First-principles data

When orthorhombic Mg2Pb3S3Se2 [Imm2, No. 44] (biaxial ε∥ = +1%, (001) plane) is calculated with HSE06, the unit-cell edge length a is 4.059 Å, the b is 5.914 Å, the lattice constant c is 20.51 Å, the ρ is 6.236 g cm⁻³, the mean NN distance is 2.758 Å and the distance from lead to the closest atom in its first coordination shell is 2.817 Å.